{"formula": "tetragonal As₂CoLa(100) surface", "sg": "P4/nmm", "case": "slab thickness = 11.7 Å", "xc": "PBEsol+DMFT", "Sommerfeld constant [mJ/(mol K²)]": 9.764}
{"formula": "ScRhPb", "sg": "Pnma", "xc": "PBEsol+DMFT", "Sommerfeld constant [mJ/(mol K²)]": 2.475}
{"formula": "tetragonal MgNiSc₂(110) surface", "sg": "P4/mmm", "case": "slab thickness = 4.5 Å", "xc": "PBEsol+DMFT", "Sommerfeld constant [mJ/(mol K²)]": 10.828}
{"formula": "tetragonal Al₂MoPt", "sg": "P4/mmm", "case": "at the lattice parameters of MoCuAl₂", "xc": "PBEsol+DMFT", "Sommerfeld constant [mJ/(mol K²)]": 9.692}
{"formula": "tetragonal HfSnTiZr", "sg": "P4mm", "xc": "PBEsol+DMFT", "Sommerfeld constant [mJ/(mol K²)]": 13.396}
{"formula": "trigonal Nb₂Re₂S₅Te₃", "sg": "P3m1", "case": "biaxially strained by -2% in the (0001) plane", "xc": "PBEsol+DMFT", "Sommerfeld constant [mJ/(mol K²)]": 23.94}
{"formula": "L12 Co₃Ta", "sg": "Pm3̄m", "case": "uniaxial strain ε = +3% along [111]", "xc": "PBEsol+DMFT", "Sommerfeld constant [mJ/(mol K²)]": 12.356}
{"formula": "hexagonal FeGe₂In₃Sc₃(101̄0) surface", "sg": "P6̄2m", "case": "slab thickness = 6.1 Å", "xc": "PBEsol+DMFT", "Sommerfeld constant [mJ/(mol K²)]": 92.79}
{"formula": "tetragonal C₂NiSc", "sg": "P4/nmm", "xc": "PBEsol+DMFT", "Sommerfeld constant [mJ/(mol K²)]": 4.620}
{"formula": "tetragonal CoLiPbZr", "sg": "P4₂/mmc", "xc": "PBEsol+DMFT", "Sommerfeld constant [mJ/(mol K²)]": 11.148}
{"formula": "TiTe", "sg": "P-6m2", "xc": "PBEsol+DMFT", "Sommerfeld constant [mJ/(mol K²)]": 1.526}
{"formula": "tetragonal CaGeRhSi₂(100) surface", "sg": "I4mm", "case": "slab thickness = 4.2 Å", "xc": "PBEsol+DMFT", "Sommerfeld constant [mJ/(mol K²)]": 7.045}
{"formula": "monoclinic C₄TaTiWZr", "sg": "Cm", "xc": "PBEsol+DMFT", "Sommerfeld constant [mJ/(mol K²)]": 6.824}
{"formula": "Ni2AuCu", "sg": "P4mm", "xc": "PBEsol+DMFT", "Sommerfeld constant [mJ/(mol K²)]": 30.072}
{"formula": "orthorhombic Cr₅Ru₃", "sg": "Cmmm", "xc": "PBEsol+DMFT", "Sommerfeld constant [mJ/(mol K²)]": 19.088}
{"formula": "monoclinic Co₄Ni₂Pt₃", "sg": "C2/m", "xc": "PBEsol+DMFT", "Sommerfeld constant [mJ/(mol K²)]": 232.11}
{"formula": "tetragonal Cu₂STe", "sg": "P4̄m2", "xc": "PBEsol+DMFT", "Sommerfeld constant [mJ/(mol K²)]": 5.052}
{"formula": "Ru2B3", "sg": "P63/mmc", "xc": "PBEsol+DMFT", "Sommerfeld constant [mJ/(mol K²)]": 2.465}
{"formula": "PtIrCu2", "sg": "Fm-3m", "case": "on the lattice of PtAgCu2", "xc": "PBEsol+DMFT", "Sommerfeld constant [mJ/(mol K²)]": 16.132}
{"formula": "cubic Be₄FePb", "sg": "F4̄3m", "xc": "PBEsol+DMFT", "Sommerfeld constant [mJ/(mol K²)]": 2.376}
{"formula": "tetragonal Fe₂MnNi", "sg": "I4/mmm", "xc": "PBEsol+DMFT", "Sommerfeld constant [mJ/(mol K²)]": 60.04}
{"formula": "tetragonal K₂MoRbSe₄", "sg": "I4̄2m", "xc": "PBEsol+DMFT", "Sommerfeld constant [mJ/(mol K²)]": 26.184}
{"formula": "tetragonal GaHfMoZr", "sg": "P4mm", "xc": "PBEsol+DMFT", "Sommerfeld constant [mJ/(mol K²)]": 5.956}
{"formula": "Ni₂SnTe₂", "case": "two-dimensional crystal, two monolayers stacked with a 180° twist, tellurium above tellurium", "xc": "PBEsol+DMFT", "Sommerfeld constant [mJ/(mol K²)]": 8.460}
{"formula": "MnIrGa", "sg": "I4mm", "xc": "PBEsol+DMFT", "remark": "not the ground state", "Sommerfeld constant [mJ/(mol K²)]": 27.543}
{"formula": "cubic AlCoPdSc(110) surface", "sg": "F4̄3m", "case": "slab thickness = 8.7 Å", "xc": "PBEsol+DMFT", "Sommerfeld constant [mJ/(mol K²)]": 6.352}
{"formula": "Ca2MoO4", "sg": "I4/mmm", "xc": "PBEsol+DMFT", "Sommerfeld constant [mJ/(mol K²)]": 10.661}
{"formula": "orthorhombic NbPtSi(010) surface", "sg": "Pnma", "case": "slab thickness = 5.7 Å", "xc": "PBEsol+DMFT", "Sommerfeld constant [mJ/(mol K²)]": 7.914}
{"formula": "trigonal CV₂", "sg": "P3̄m1", "xc": "PBEsol+DMFT", "Sommerfeld constant [mJ/(mol K²)]": 3.132, "experiment": "VC0.5 (alloy, orthorhombic, Pbcn): Sommerfeld coefficient 2.27 mJ/(mol K²)"}
{"formula": "tetragonal CoIr₅", "sg": "P4/mmm", "xc": "PBEsol+DMFT", "Sommerfeld constant [mJ/(mol K²)]": 27.546}
{"formula": "tetragonal AgRuScY", "sg": "P4mm", "xc": "PBEsol+DMFT", "Sommerfeld constant [mJ/(mol K²)]": 5.596}
{"formula": "tetragonal bilayer strontium ruthenate (Sr3Ru2O7)", "sg": "I4/mmm", "case": "+5.4% shear deformation between [110] and [001]", "xc": "PBEsol+DMFT", "Sommerfeld constant [mJ/(mol K²)]": 60.71, "experiment": "unstrained Sr3Ru2O7 (Ccce): Sommerfeld coefficient 220 mJ/(mol K²) (specific heat)"}